Computed values

r²SCAN gives Cu3LiSi (R3m, #160) a conventional cell volume (hexagonal axes, Z = 3) of 174.6 Å³ and a volume per atom of 11.64 Å³.
r²SCAN predicts that Mn3Fe8Si5 (Pm-3m) has a volume of the conventional unit cell (Z = 1) of 169.9 Å³ and a volume per atom of 10.62 Å³.
r²SCAN gives Au4Ba2Cd2HgZn (C222, #21) a cell volume V of 504.6 Å³, a number of atoms in the cell of 20 and a volume per atom of 25.23 Å³.
B3PW91 gives Hf3SSe (Cmcm, #63) a unit cell volume (Z = 4) of 439.1 Å³ and a volume per atom of 21.95 Å³.
r²SCAN gives BPt2Ta (P-1, #2) a unit cell volume (Z = 16) of 845.4 Å³.
PBEsol gives N4Sc5Zr (Cm, #8) a conventional cell volume (Z = 2) of 276.0 Å³.
r2SCAN+rVV10 gives KLi8Ba15Sc8Si16 (P1) a unit cell volume of 1363 Å³, a number of atoms in the cell of 48 and a volume per atom of 28.39 Å³.
SevenNet-l3i5 (machine-learned potential) gives HfNi3PtSi (P3m1, #156) a unit cell volume (12 atoms) of 163.0 Å³.
PBE gives SiO2 (I4/mmm) a unit-cell volume (Z = 8) of 435.0 Å³.
r²SCAN gives Na4O12Zr5 (P-3m1, #164) a unit cell volume of 299.7 Å³, a number of formula units Z of 1 and a volume per atom of 14.27 Å³.
r²SCAN gives AlS2Se2W (Cmmm, #65) a unit cell volume (12 atoms) of 248.2 Å³.
PBEsol predicts that CuGa5Se8 (F-43m, #216) has a unit cell volume of 1195 Å³ and a number of atoms in the cell of 56.
r²SCAN gives SnV8 (I4/mmm, #139) a unit cell volume (18 atoms) of 256.3 Å³ and a volume per atom of 14.24 Å³.
r2SCAN+rVV10 predicts that AuBrCl2Rb (P4/m, #83) has a volume of the unit cell (Z = 4) of 589.6 Å³ and a volume per atom of 29.48 Å³.
r²SCAN predicts that BaLaO6Sn2 (Fm-3m, #225) has a volume of the conventional unit cell of 581.3 Å³ and a number of formula units Z of 4.
r²SCAN predicts that B4OsU (Cmmm, #65) has a cell volume V of 246.5 Å³, a number of formula units Z of 4 and a volume per atom of 10.27 Å³.
PBEsol predicts that BCNa (P-6m2, #187) has a volume of the conventional unit cell of 28.41 Å³ and a number of atoms in the cell of 3.
r²SCAN gives MgPd5Se (P4/mmm, #123) a unit-cell volume of 111.8 Å³ and a number of atoms in the cell of 7.
r²SCAN predicts that TiW3 (Pm-3n, #223) has a unit cell volume of 129.2 Å³ and a number of atoms in the cell of 8.
r²SCAN gives Ho3N4Y (Pm-3m, #221) a cell volume of 115.1 Å³ and a number of formula units Z of 1.
r2SCAN+rVV10 predicts that C30H40N2O2S4 (P-1, #2) has a unit cell volume (78 atoms) of 695.8 Å³ and a volume per atom of 8.920 Å³.
r²SCAN predicts that CdGeN2 (I-42d, #122) has a cell volume of 208.8 Å³, a number of atoms in the cell of 16 and a volume per atom of 13.05 Å³.
optB88-vdW predicts that Al2O6SrZr (R32, #155) has a conventional cell volume (hexagonal axes) of 315.2 Å³, a number of formula units Z of 3 and a volume per atom of 10.51 Å³.
r²SCAN gives AgCdCuSnTe4 (I-4, #82) a cell volume V (16 atoms) of 512.3 Å³ and a volume per atom of 32.02 Å³.
PET-OMat-S (machine-learned potential) predicts that Al5NiTi4 (P4/mmm, #123) has a conventional cell volume (10 atoms) of 153.6 Å³.
PBE gives orthorhombic FeLuO3 a cell volume V of 223.6 Å³ and a number of formula units Z of 4.
PBEsol gives AgCuHgSe4Sn (Aem2, #39) a unit cell volume of 829.4 Å³ and a number of formula units Z of 4.
r²SCAN gives CrN (P-3m1, #164) a conventional cell volume of 102.1 Å³, a number of formula units Z of 5 and a volume per atom of 10.21 Å³.
r2SCAN0 gives CaF6Li2Mg (R3, #146) a cell volume (hexagonal axes, Z = 3) of 324.9 Å³.
MACE-MPA-0 (machine-learned potential) predicts that Cu3Ge2Rh4 (P-3m1, #164) has a volume of the unit cell (Z = 1) of 120.9 Å³ and a volume per atom of 13.44 Å³.
PBEsol gives As3GaSb2 (P3m1, #156) a conventional cell volume (Z = 2) of 351.8 Å³.
PBEsol predicts that CdPt5Ra4 (C2/m, #12) has a unit cell volume of 530.0 Å³ and a number of atoms in the cell of 20.